Calculated properties

formula & space group & case & method & remark & result \\
\hline
Al$_{11}$S$_{16}$ & P$\bar{4}$m2 & - & r²SCAN & - & 633 nm reflectivity contrast between light polarizations 0 points; ⟨ε$_{2}$^inter⟩ (λ = 800–2500 nm) 1.5; mean absorption cross section per unit volume of a small sphere in water at wavelengths from 700 to 1350 nm 4.4 μm² per μm³; mean absorption cross section per unit volume of a small sphere in water at wavelengths from 400 to 700 nm 0.8 μm² per μm³ \\
GaAlTe$_{3}$ & Cc & n-type conduction & r2SCAN+SOC & The undoped crystal's own electrons and holes change the coefficient by 10 μV/K or more up to 10¹⁸ per cm³ at 900 K, and the second set's often at heavier doping and lower temperature too. Those values hang on the gap, and on giving electrons and holes the same relaxation time. r2SCAN usually makes a gap too narrow. HSE06 gives these bands a gap of 1.23 eV & Seebeck coefficient (1e+18 cm⁻³ doping, 300 K) -383 μV K⁻¹; Seebeck coefficient (1e+19 cm⁻³ doping, 300 K) -194 μV K⁻¹; Seebeck coefficient (1e+20 cm⁻³ doping, 300 K) -65 μV K⁻¹; Seebeck coefficient (1e+21 cm⁻³ doping, 300 K) -29 μV K⁻¹ \\